Computed values

MgAg2GeSe4 (Ama2); vdW-DF (remark: doubtful: it includes the strain energy of another functional's geometry); ΔE relative to the I-42m configuration 69.64 meV/atom